According to r2SCAN, IrInSr2O6 (#14) has a unit cell volume of 262.8 Å³ and a number of atoms in the cell of 20. At the HSE06 level, carbon disulphide (#122) shows a unit cell volume (12 atoms) of 185.8 Å³. According to HSE06, Ni2CoPt6Cd3 (#12) (remark: doubtful) has a unit cell volume of 372.3 Å³ and a number of formula units Z of 2. According to r2SCAN+rVV10, HfRbCs3O4 (#46) has a unit cell volume of 992.9 Å³, a number of formula units Z of 4 and a volume per atom of 27.58 Å³. At the MACE-MPA-0 (machine-learned potential) level, strontium zincate (#63) shows a unit cell volume (16 atoms) of 229.0 Å³. According to r2SCAN+D4, AlHg3OF7 (#8) has a unit cell volume (Z = 2) of 331.2 Å³. According to PET-MAD-S 1.6 (machine-learned potential), Cs4Mg2Zn2As3P (Fmm2) has a unit cell volume of 1397 Å³ and a number of formula units Z of 4. According to r2SCAN+U, VSnZnF6 (#163) has a unit cell volume (18 atoms) of 257.9 Å³. At the LAK level, CdCsBr2Cl (#123) shows a unit cell volume of 166.2 Å³ and a number of formula units Z of 1. At the r2SCAN level, PbMgYTaO6 (F-43m) shows a unit cell volume (Z = 4) of 494.7 Å³. According to LDA, AlGa3AsSb3 (#8) has a unit cell volume of 423.2 Å³ and a number of formula units Z of 2. At the LDA level, Ba2Bi2O5 (P21/c) shows a unit cell volume (Z = 2) of 317.2 Å³. At the MACE-MPA-0 (machine-learned potential) level, InAlPAs (Cm) shows a unit cell volume of 396.1 Å³ and a number of atoms in the cell of 16. According to r2SCAN, CoCuLuAs2 (#22) has a unit cell volume of 316.5 Å³ and a number of atoms in the cell of 20. At the r2SCAN level, Ga2IrMg8 (#12) shows a unit cell volume of 425.9 Å³, a number of atoms in the cell of 22 and a volume per atom of 19.36 Å³. According to PET-OMat-S (machine-learned potential), In8CuAu (#21) has a unit cell volume of 502.9 Å³, a number of atoms in the cell of 20 and a volume per atom of 25.14 Å³. At the PET-MAD-S 1.6 (machine-learned potential) level, TiPd2Sn (I4/mmm) shows a unit cell volume (Z = 2) of 132.2 Å³ and a volume per atom of 16.53 Å³. According to r2SCAN, V2Nb2C3 (#12) has a unit cell volume (Z = 2) of 159.7 Å³. According to PBEsol+D3(BJ), Zn2Mg2SeTe3 (#115) has a unit cell volume of 223.3 Å³, a number of formula units Z of 1 and a volume per atom of 27.91 Å³. According to r2SCAN+D3(BJ), SbSe2 (#164) has a unit cell volume (3 atoms) of 79.12 Å³ and a volume per atom of 26.37 Å³. According to r2SCAN+U, Fe3CoO6 (#2) has a unit cell volume of 201.0 Å³, a number of atoms in the cell of 20 and a volume per atom of 10.05 Å³. According to r2SCAN, Mn6SiGe3 (#160) has a unit cell volume (hexagonal axes) of 438.2 Å³ and a number of formula units Z of 3. According to HSE06, Ru3Nb (#194) has a unit cell volume (8 atoms) of 114.1 Å³. According to PBEsol, SnPb3Te4 (#123) has a unit cell volume of 263.2 Å³ and a number of atoms in the cell of 8. At the HSE06 level, VTiGe4 (C2/m) shows a unit cell volume (12 atoms) of 180.9 Å³ and a volume per atom of 15.08 Å³. At the PBEsol level, TlY3 (#221) shows a unit cell volume of 109.5 Å³, a number of atoms in the cell of 4 and a volume per atom of 27.36 Å³. According to MACE-MPA-0 (machine-learned potential), NbTaYLaO8 (#5) has a unit cell volume of 322.7 Å³ and a number of formula units Z of 2. At the r2SCAN level, ZrTaC2 (#59) shows a unit cell volume of 96.16 Å³ and a number of formula units Z of 2. According to PBEsol, Cs2AgBiBr6 (Fm-3m) has a unit cell volume of 1400 Å³ and a number of formula units Z of 4. At the GFN1-xTB (tight binding) level, chalcopyrite AlGaAs2 shows a unit cell volume of 365.0 Å³, a number of formula units Z of 4 and a volume per atom of 22.81 Å³. At the PBEsol level, PtRhNb6 (#123) shows a unit cell volume of 133.8 Å³ and a number of formula units Z of 1. At the rVV10 level, MoNi2S2Se4 (#156) shows a unit cell volume of 177.8 Å³ and a number of atoms in the cell of 9.